Computed values

At the r2SCAN level, K8Pd3H8 (C2/m, #12) shows a calculated min. direct gap of 1.01 eV. According to r2SCAN+rVV10, Tl2Cu3FeTe4 (C222, #21) has a calculated min. direct gap of 0.31 eV and a calculated band gap in the presence of spin-orbit coupling of 0.00 eV. At the HSE06 level, Ag3ZnF7 (Cm, #8) shows a calculated min. direct gap of 1.64 eV. At the r2SCAN level, NiSiSe (Pca21, #29) shows a calculated min. direct gap of 0.62 eV.